First-principles data

[r²SCAN+U] PuTa₆Cl₁₈ [R3̄, rhombohedral]: field gradient Vzz (Ta) = -16.4 ×10²¹ V/m², field gradient's asymmetry (Ta) = 0.01, quadrupole coupling size (Ta) = 1259 MHz, highest NQR line (Ta) = 270 MHz
[r2SCAN] HfCoZn₃ [P2₁/m, monoclinic]: width of hyperbolic range = 0.00 eV, mean interband ε2 from 800 to 2500 nm = 46
[r2SCAN] Hf₄ZnGaC₂ [P6̄m2, hexagonal]: width of hyperbolic range = 0.00 eV, mean interband ε2 from 800 to 2500 nm = 27
[PBEsol] CuAlSe₂ (copper aluminum diselenide) [P6₃/mmc, hexagonal] (remark: doubtful): mean electronic relative permittivity = 7.913, long-wavelength refractive index (mean over directions) = 2.813; vs lab value: CuAlSe2 (I-42d): electronic permittivity 6.3 (298 K, from refractive index squared); CuAlSe2 (chalcopyrite, I-42d): refractive index 2.6